Within r²SCAN, K2Al(IO3)6 (R-3) is found to have a nearest neighbours (I–O) of 1.80 Å, a nearest neighbours (Al–O) of 1.90 Å and a nearest neighbours (K–O) of 2.84 Å. C20H22F4I2N4O2 (P-1) was studied in r2SCAN+rVV10, where its nearest neighbours (H–N) equals 1.02 Å, its nearest neighbours (C–H) equals 1.08 Å, its nearest neighbours (C–O) equals 1.24 Å, its nearest neighbours (C–N) equals 1.33 Å, its nearest neighbours (C–F) equals 1.34 Å and its nearest neighbours (C–C) equals 1.38 Å. Within r2SCAN+U, Ca₂NbVO₆ (P-1, #2) is found to have a nearest neighbours (Nb–O) of 1.97 Å, a nearest neighbours (V–O) of 1.97 Å and a nearest neighbours (Ca–O) of 2.33 Å. BeCoSi₂O₆ (Ibam, #72) was studied in r2SCAN+U, where its nearest neighbours (Si–O) equals 1.62 Å, its nearest neighbours (Be–O) equals 1.63 Å and its nearest neighbours (Co–O) equals 1.97 Å.